Within r2SCAN, PbS4Sc2 [Pnma] is found to have an elastic constant (C44) of 47.8 GPa, an elastic constant (C55) of 33.5 GPa and an elastic constant (C66) of 32.2 GPa.

Within r2SCAN, Au2PuSi2 [I4/mmm] is found to have a unscreened plasma energy of free electrons of 3.51 eV, a least unscreened plasma energy over polarisations of 2.62 eV, a sunlight absorbed by an opaque piece of 45 %, a daylight through a 10 nm film of 26 % and a mean interband ε2 from 800 to 2500 nm of 32.

Within r²SCAN+rVV10, AsLiRb2S4 [Fddd] is found to have an energy above hull of 31 meV/atom, a cohesive energy of 3.33 eV/atom and a density of 2.84 g/cm³.

Within r²SCAN+rVV10, the Ir2La6SeTe3 (20-1) surface [C2/m] (top layer a half-occupied layer of Te, then Te and 3 La) is found to have a surface energy of 1.02 J/m2.

Cs2Ni2PtSe4 [Fmmm] was studied in r²SCAN+rVV10, where its hole mass (along a) equals 1.1 m_e and its hole mass (along b) equals 1.4 m_e.

BNbPd [Cmcm] was studied in r2SCAN, where its mean Bader charge (Nb) equals 1.45 e, its mean Bader charge (Pd) equals -0.60 e and its mean Bader charge (B) equals -0.85 e.

Within r²SCAN+rVV10, P213 RuSi(110) on Pbam PbZrO3(100) is found to have a work of separation of 1.34 J/m², a shortest distance across of 1.61 Å and an interface dipole of 1.21 eV.

Al6Cr [Cmcm] was studied in r2SCAN, where its largest spin moment within a sphere equals 1.67 μB.